Simulation summary

| Compound | Symmetry | Functional | Result |
|---|---|---|---|
| TaS4 | C2/c | r²SCAN+rVV10 | Ta-projected ⟨ω$_{ph}$⟩ 159 1/cm; S-projected ⟨ω$_{ph}$⟩ 276 1/cm |
| AlSbSe4 | C2/m | r²SCAN+rVV10 | Al-projected ⟨ω$_{ph}$⟩ 246 1/cm; Sb-projected ⟨ω$_{ph}$⟩ 138 1/cm; Se-projected ⟨ω$_{ph}$⟩ 138 1/cm |
| SrMn$_3$(PO$_4$)$_3$ | Imma | r²SCAN+U | Sr-projected ⟨ω$_{ph}$⟩ 117 1/cm; Mn-projected ⟨ω$_{ph}$⟩ 221 1/cm; P-projected ⟨ω$_{ph}$⟩ 631 1/cm; O-projected ⟨ω$_{ph}$⟩ 499 1/cm |
| Y$_2$Cr$_2$O$_7$ | I4$_1$/a | r²SCAN+U | Y-projected ⟨ω$_{ph}$⟩ 162 1/cm; Cr-projected ⟨ω$_{ph}$⟩ 296 1/cm; O-projected ⟨ω$_{ph}$⟩ 432 1/cm |
| ScMoO4 | Pbcn | r²SCAN+U | Sc-projected ⟨ω$_{ph}$⟩ 250 1/cm; Mo-projected ⟨ω$_{ph}$⟩ 251 1/cm; O-projected ⟨ω$_{ph}$⟩ 433 1/cm |
| Ba$_6$Mg$_7$F$_{26}$ | Immm | r²SCAN | Ba-projected ⟨ω$_{ph}$⟩ 100 1/cm; Mg-projected ⟨ω$_{ph}$⟩ 359 1/cm; F-projected ⟨ω$_{ph}$⟩ 271 1/cm |
| In$_2$MoO$_6$ | P4$_2$/mnm | r²SCAN | In-projected ⟨ω$_{ph}$⟩ 166 1/cm; Mo-projected ⟨ω$_{ph}$⟩ 250 1/cm; O-projected ⟨ω$_{ph}$⟩ 424 1/cm |
| La$_2$P$_4$O$_{13}$ (lanthanum tetraphosphate) | C2/c | r²SCAN | La-projected ⟨ω$_{ph}$⟩ 139 1/cm; P-projected ⟨ω$_{ph}$⟩ 643 1/cm; O-projected ⟨ω$_{ph}$⟩ 509 1/cm |
| CdMn7O12 | Im-3 | r²SCAN+U | phonon band center 333 1/cm; Debye temperature from the mean lattice vibrational frequency 638 K; largest gap in the vibrational density of states (VDOS) 0 1/cm; zero-point vibrational energy (ZPVE) 61.9 meV atom⁻¹; specific heat c$_v$ at 298 K 0.572 kJ/(kg K) |
| AgCuZnSnTe$_4$ | I$\bar{4}$ | r²SCAN+rVV10 | phonon band center 115 1/cm; Debye temperature from the mean lattice vibrational frequency 220 K; zero-point vibrational energy (ZPVE) 21.4 meV atom⁻¹; specific heat c$_v$ at 298 K 0.223 kJ/(kg K) |
| MnFeS2 | P-4m2 | r²SCAN+rVV10 | phonon band center 213 1/cm; Debye temperature from the mean lattice vibrational frequency 409 K; largest gap in the vibrational density of states (VDOS) 46 1/cm; zero-point vibrational energy (ZPVE) 39.6 meV atom⁻¹; specific heat c$_v$ at 298 K 0.515 kJ/(kg K) |
| CdZnGe2P4 | I-4 | r²SCAN | Cd-projected ⟨ω$_{ph}$⟩ 108 1/cm; Zn-projected ⟨ω$_{ph}$⟩ 144 1/cm; Ge-projected ⟨ω$_{ph}$⟩ 194 1/cm; P-projected ⟨ω$_{ph}$⟩ 305 1/cm |